First-principles data

formula  symmetry  case  method  cleavage energy [J/m^2]
Ga2SeS  P63mc  sheet, 1 layer  SevenNet-0+D3(BJ) (machine-learned potential)  0.30
indium(II) telluride  R3m  freestanding sheet, thickness 1 layer  PET-MAD-S 1.6+D3(BJ) (machine-learned potential)  0.30
HfSTe  P3m1  freestanding sheet, 2L  rev-vdW-DF2  0.38
tungstenite (tungsten disulphide)  P6_3/mmc  freestanding sheet, thickness 1 layer  vdW-DF2  0.33
1T-vanadium(IV) telluride  -  freestanding sheet, 2L  PBE+D3(BJ)  0.66
6H-cadmium(II) iodide  P-3m1  freestanding sheet, thickness 1 layer  PBE+D3(BJ)  0.22
ZrSnSe4  C2/m  sheet, 1 layer  PBE+D3(BJ)  0.39
copper indium selenophosphate  P-31c  freestanding sheet, thickness 1 layer  PET-OMat-S+D3(BJ) (machine-learned potential)  0.34